First-principles data

- UZn2P2O10 (No. 12): HISS volume of the conventional unit cell 386.5 Å³, number of atoms in the cell 30
- Ta3NbRe2 (No. 123): hybrid DFT (HSE06) volume of the conventional unit cell 100.2 Å³, number of formula units Z 1
- Zr2N (No. 141): DFT-PBEsol volume of the conventional unit cell 192.0 Å³, number of formula units Z 4, volume per atom 16.00 Å³
- TaZrSi (I4/mmm): PET-OMat-S (machine-learned potential) unit cell volume 213.2 Å³, number of atoms in the cell 12